Calculated properties

[r²SCAN] monoclinic hafnium oxide, defect pair of a strontium-for-hafnium substitution and a carbon-for-oxygen substitution (remark: C_O–Sr_Hf(+4) may not be converged; the host may rearrange around C_O(+6); C_O(+6) may not be converged): binding energy (positive if they attract) (C_O(+6) + Sr_Hf(-2) → C_O–Sr_Hf(+4)) = 3.31 eV